- Hf<sub>3</sub>Zr<sub>3</sub>MnBi<sub>2</sub> (P-62m): DFT (r2SCAN) principal EFG component V<sub>zz</sub> at the Bi site 1.70 ×10²¹ V/m², EFG asymmetry parameter η at the Bi site 0.06, size of the Bi NMR quadrupolar coupling C<sub>Q</sub> 17.4 MHz, Bi NQR frequency ν<sub>NQR</sub> (highest line) 2.89 MHz